Formula  Symmetry  Functional  Phonon mean free path at which the normalized cumulative κL reaches 0.5 (BTE with HSE06, T = 300 K) [nm]  Fractional four-phonon scattering rate Γ4/Γ_tot of heat-carrying phonons at room temperature from the HSE06 Boltzmann transport equation (BTE) [%]
monoclinic Mn(SeO₃)₂  P2₁/c, no. 14  HSE06  69.1  8.1
Li4Ni3Fe(PO4)4  Pm  HSE06  14.0  8.9